Simulation summary

Formula & Space group & Method & Remark & Total magnetic moment per atom [μ_B/atom] \\
\hline
Ni$_{2}$Pd$_{16}$B$_{3}$ & C2/m & DFT (r2SCAN) & the magnetic order is undecided & 0.00 \\